DFT results

formula & symmetry & functional & result \\
\hline
Y$_4$MnIn & C2/m, no. 12 & DFT-r2SCAN & energy above hull 61 meV/atom; cohesive energy 3.89 eV/atom; states at Fermi level 0.72 per eV per atom; unenhanced Sommerfeld coefficient 10.20 mJ/(mol K²); density 5.18 g/cm³ \\
SrEu2SbI3 & P4/mmm & r²SCAN+rVV10 & energy above hull 18 meV/atom; cohesive energy 3.68 eV/atom; states at Fermi level 0.013 per eV per atom; unenhanced Sommerfeld coefficient 0.21 mJ/(mol K²); density 5.27 g/cm³; formation energy with spin-orbit coupling -1.678 eV/atom \\